crystal, space group, theory, ΔH_mix relative to Zr2As2TeSe (Imm2) and Zr2P2TeSe (Imm2) [meV atom⁻¹]
Zr2AsPTeSe, Cm, DFT-HSE06, 0.420